{"compound": "CsCl-type IrGa", "method": "PET-OMAD-S (machine-learned potential)", "conventional cell volume [Å³]": 27.52, "number of formula units Z": 1, "volume per atom [Å³]": 13.76}
{"compound": "hexagonal MgCdZnTe3", "space_group": "P6_3mc, No. 186", "method": "DFT (PBEsol)", "unit cell volume (Z = 2) [Å³]": 379.6}
{"compound": "tetragonal K4ThMo4O16", "space_group": "I4_1/a, No. 88", "method": "r2SCAN meta-GGA", "volume of the unit cell [Å³]": 1776, "number of atoms in the cell": 100}
{"compound": "orthorhombic CaTiO3", "space_group": "Pnma", "method": "r2SCAN meta-GGA", "unit cell volume [Å³]": 222.6, "number of atoms in the cell": 20, "volume per atom [Å³]": 11.13}
{"compound": "trigonal SrMg2Bi2", "space_group": "P-3m1, No. 164", "method": "PET-MAD-S 1.6 (machine-learned potential)", "conventional cell volume (Z = 1) [Å³]": 162.1}
{"compound": "monoclinic K3Er2ScSe6", "space_group": "C2/m, No. 12", "method": "r²SCAN+rVV10", "unit cell volume [Å³]": 651.6, "number of formula units Z": 2}
{"compound": "Sn4Ge7Si", "space_group": "P3m1", "method": "BLYP", "unit cell volume (12 atoms) [Å³]": 356.5, "volume per atom [Å³]": 29.71}
{"compound": "triclinic Te2Se2O3", "space_group": "P1, No. 1", "method": "r²SCAN+rVV10", "volume of the unit cell (Z = 11) [Å³]": 1518, "volume per atom [Å³]": 19.71}
{"compound": "orthorhombic InGaAlP3", "space_group": "Imm2, No. 44", "method": "MACE-MPA-0 (machine-learned potential)", "unit-cell volume (Z = 2) [Å³]": 271.8}
{"compound": "Ca2RhIr3", "space_group": "R-3m", "method": "r2SCAN meta-GGA", "conventional cell volume (hexagonal axes, Z = 3) [Å³]": 319.1, "volume per atom [Å³]": 17.73}
{"compound": "triclinic C5H6N2O5", "space_group": "P-1, No. 2", "method": "r²SCAN+D3(BJ)", "cell volume V (Z = 2) [Å³]": 322.7, "volume per atom [Å³]": 8.963}
{"compound": "rhombohedral Li2NbOsO6", "space_group": "R-3, No. 148", "method": "MACE-MPA-0 (machine-learned potential)", "volume of the conventional unit cell (hexagonal axes, Z = 3) [Å³]": 324.8}
{"compound": "rhombohedral K5LiAs2", "space_group": "R-3m, No. 166", "method": "WC", "unit cell volume (hexagonal axes) [Å³]": 773.5, "number of atoms in the cell": 24}
{"compound": "cubic CsO4Cl", "space_group": "F-43m", "method": "PW91", "volume of the conventional unit cell [Å³]": 500.7, "number of atoms in the cell": 24}
{"compound": "rhombohedral Ga3PO7", "space_group": "R3m, No. 160", "method": "DFT (PBEsol)", "cell volume V (hexagonal axes) [Å³]": 366.6, "number of formula units Z": 3}
{"compound": "LaH2Se2Cl", "space_group": "P21/m", "method": "r2SCAN meta-GGA", "cell volume V [Å³]": 259.7, "number of formula units Z": 2, "volume per atom [Å³]": 21.64}
{"compound": "orthorhombic GeSnO4", "space_group": "Cmmm, No. 65", "method": "DFT (PBEsol)", "volume of the unit cell [Å³]": 129.3, "number of formula units Z": 2}
{"compound": "trigonal Si2CGe", "space_group": "P3m1, No. 156", "method": "PET-OMat-S (machine-learned potential)", "conventional cell volume [Å³]": 61.16, "number of atoms in the cell": 4, "volume per atom [Å³]": 15.29}
{"compound": "monoclinic Au2TiTe3", "space_group": "C2/m, No. 12", "method": "r²SCAN+rVV10", "unit cell volume (Z = 4) [Å³]": 612.5}
{"compound": "InGa2P3", "space_group": "Cmc21", "method": "SevenNet-l3i5 (machine-learned potential)", "unit cell volume (24 atoms) [Å³]": 544.0}
{"compound": "tetragonal Ti3Ru2Pt", "space_group": "P4/mmm, No. 123", "method": "DFT (PBEsol)", "unit cell volume (6 atoms) [Å³]": 87.29}
{"compound": "Ca2PdPtAu2Al4", "space_group": "Amm2", "method": "r2SCAN meta-GGA", "cell volume V (Z = 2) [Å³]": 391.4}
{"compound": "cubic Hf3Cu", "space_group": "Pm-3m, No. 221", "method": "r2SCAN meta-GGA", "remark": "doubtful", "cell volume V [Å³]": 76.60, "number of formula units Z": 1}
{"compound": "trigonal MnGeTeO6", "space_group": "P312, No. 149", "method": "r²SCAN+U", "volume of the unit cell [Å³]": 102.1, "number of formula units Z": 1}
{"compound": "tetragonal Sc2GaY2N5", "space_group": "I4/mmm, No. 139", "method": "PET-MAD-S 1.6 (machine-learned potential)", "volume of the unit cell [Å³]": 251.4, "number of atoms in the cell": 20}
{"compound": "orthorhombic Pt5IrGe3", "space_group": "Amm2, No. 38", "method": "PET-OMat-S (machine-learned potential)", "unit-cell volume (Z = 2) [Å³]": 284.5}
{"compound": "tetragonal SrTe3O8", "space_group": "P4_2/m, No. 84", "method": "r2SCAN meta-GGA", "volume of the unit cell [Å³]": 319.9, "number of atoms in the cell": 24}
{"compound": "tetragonal Zn2GeO4", "space_group": "I-42d, No. 122", "method": "DFT (PBEsol)", "cell volume V (28 atoms) [Å³]": 336.6, "volume per atom [Å³]": 12.02}
{"compound": "tetragonal Sr2LiAgTe2F2", "space_group": "P-4m2, No. 115", "method": "HSE06 hybrid DFT", "unit cell volume (8 atoms) [Å³]": 180.7}
{"compound": "rhombohedral BaAg2Pb", "space_group": "R-3m, No. 166", "method": "DFT (PBE)", "volume of the conventional unit cell (hexagonal axes, Z = 3) [Å³]": 368.2}
{"compound": "beta-LiGaO2", "method": "DFT (PBEsol)", "cell volume V [Å³]": 172.6, "number of formula units Z": 4}
{"compound": "2H delafossite CuAlO2", "method": "r²SCAN+U", "conventional cell volume (8 atoms) [Å³]": 79.44}